DFT results

Calculations on Br1 F1 Mg1 (space group #194) with PBEsol yield a conventional cell volume of 137.8 Å³ and a number of atoms in the cell of 6.
With PET-OMat-S (machine-learned potential), we obtain for Pb2SSe (space group P3m1) a unit cell volume of 140.9 Å³, a number of formula units Z of 1 and a volume per atom of 35.23 Å³.